- Ge₃MoF₉ [Cc, no. 9]: r2SCAN+U shear modulus G 5.2 GPa, tensile modulus 13.6 GPa, Poisson's ratio σ 0.31, ρ 3.60 g/cm3, B 10.3 GPa, universal anisotropy index (5G_V/GR + KV/KR − 6) 6.9
- NbPd2Pt3 [P21/m]: DFT-r2SCAN shear modulus G 93.2 GPa, tensile modulus 248 GPa, Poisson's ratio σ 0.33, ρ 16.1 g/cm3, B 242 GPa, universal anisotropy index (5G_V/GR + KV/KR − 6) 0.55
- Cu₅NiGa₂S₈ [Imm2, no. 44]: DFT-r2SCAN shear modulus G 25 GPa, tensile modulus 66 GPa
- HfTi₅C₃ [C2/m, no. 12]: DFT-r2SCAN shear modulus G 111 GPa, tensile modulus 278 GPa